Computed values

Formula	Space group	System	Theory	Result
Ca2CoNi3Ge4 (calcium cobalt nickel germanide)	#115	-	r²SCAN	magnitude of e²qQ/h at the Co site 14.2 MHz; Co NQR frequency ν_NQR (highest line) 3.03 MHz
Ru7B3	P63mc	(10-10) surface, ending in Ru over 2 Ru	r²SCAN	surface relaxation Δz of the outer Ru atoms (relative to the slab center, outward positive) -0.22 angstrom
La6IrPt3	P21/c	-	r²SCAN	lanthanum 5d occupation number per atom 2.0; occupied La 5d band centre relative to EF -2.37 eV; lanthanum 4f occupation number per atom 0.2; occupied La 4f band centre relative to EF -2.52 eV; iridium 5d occupation number per atom 8.0; occupied Ir 5d band centre relative to EF -2.96 eV
Bi2Te2S(0001) (R-3m)/TaON(100) (P21/c) heterojunction	-	-	r²SCAN+rVV10 with HSE06 band edges	barrier height for holes going from Bi2Te2S to TaON 2.19 eV; barrier height for electrons going from TaON to Bi2Te2S -0.655 eV
Zn4AlGaO7	P63/mmc	-1.5% biaxial strain in the (0001) plane	r²SCAN	computed Eg 1.7 eV
ordered Hg0.25Zn0.75Se	#31	-	r²SCAN + SOC	thermopower S (undoped, T = 600 K) -714 μV K⁻¹; thermopower S (undoped, T = 900 K) -474 μV K⁻¹
TiWO5 (titanium tungsten oxide)	#8	(010) face, thickness t = 7.6 Å	HSE	computed smallest valence-to-conduction band gap at the same k-point 4.013 eV
calcium ferrite-type CaAl2O4	#62	-	r²SCAN	square root of the a-axis mean-square displacement of Ca at 298 K 0.060 angstrom; √⟨u_b²⟩ of Ca at 298 K 0.057 angstrom; rms displacement of Ca along c at 298 K 0.065 angstrom; square root of the a-axis mean-square displacement of Al at 298 K 0.058 angstrom; √⟨u_b²⟩ of Al at 298 K 0.054 angstrom; rms displacement of Al along c at 298 K 0.055 angstrom